First-principles data

Crystal & Symmetry & Case & Theory & Result \\
\hline
C24H28I2N4Pd & P-1 & - & r²SCAN+rVV10 & distance to the convex hull 166 meV/atom; atomisation energy per atom 4.76 eV per atom; mass density 1.94 g/cm3; spin-orbit-corrected formation energy per atom -0.061 eV per atom \\
Zn3Al2O6 & R3m & neutral Zn vacancy (site 1 of 3), 44-atom cell & r2SCAN & net spin magnetic moment per cell 1.965 μ_B; maximum atom-resolved spin moment 0.482 μ_B \\